fcc Ru
functional: PBE
cell volume V (4 atoms): 55.27 Å³

CsTlO2 [P63/mmc]
functional: r2SCAN
cell volume V: 147.2 Å³
number of atoms in the cell: 8
volume per atom: 18.40 Å³

Zr2BeB3 [P-6m2, #187]
functional: r2SCAN
cell volume V (Z = 1): 65.70 Å³

Γ phase (Fe4Zn9)
functional: r2SCAN
cell volume V (52 atoms): 700.4 Å³